First-principles data

rhombohedral Cr2RhN (R3m, no. 160) was studied in DFT (r2SCAN), where its volume of the unit cell (hexagonal axes, Z = 3) equals 124.1 Å³ and its volume per atom equals 10.34 Å³.
Within hybrid DFT (HSE06), monoclinic Ru3Ni3Ge2Si2 (Cm, no. 8) is found to have a volume of the unit cell (20 atoms) of 271.6 Å³.
Within r2SCAN-L, rhombohedral TiSiC2 (R3m, no. 160) is found to have a cell volume V (hexagonal axes, 12 atoms) of 140.6 Å³.
Within DFT (r2SCAN), rhombohedral BaZr(BO3)2 (R-3, no. 148) is found to have a cell volume (hexagonal axes) of 394.5 Å³ and a number of formula units Z of 3.
Ni2Cu3Al3 (P-62m) was studied in DFT (r2SCAN), where its unit cell volume equals 98.48 Å³ and its number of formula units Z equals 1.
rhombohedral YHf3TiRu5 (R3m, no. 160) was studied in DFT (r2SCAN), where its cell volume V (hexagonal axes) equals 506.4 Å³, its number of formula units Z equals 3 and its volume per atom equals 16.88 Å³.
tetragonal ordered Ge0.2Si0.8 (I-4m2, no. 119) was studied in PET-OMAD-S (machine-learned potential), where its cell volume V (20 atoms) equals 409.7 Å³ and its volume per atom equals 20.48 Å³.
cubic VSi (Fm-3m, no. 225) was studied in RPBE, where its unit cell volume (Z = 4) equals 119.2 Å³ and its volume per atom equals 14.91 Å³.
Within PET-OMat-S (machine-learned potential), trigonal CdCu3O4 (P3m1, no. 156) is found to have a cell volume V (8 atoms) of 102.5 Å³ and a volume per atom of 12.81 Å³.
Within DFT (PBE), rhombohedral NiSiF6 (R-3, no. 148) is found to have a unit cell volume (hexagonal axes) of 277.7 Å³ and a number of atoms in the cell of 24.
Within DFT (r2SCAN), Ti7Ge (Pnma) is found to have a unit cell volume (Z = 4) of 542.4 Å³.
rock-salt InN (Fm-3m) was studied in rSCAN, where its cell volume equals 100.5 Å³, its number of atoms in the cell equals 8 and its volume per atom equals 12.56 Å³.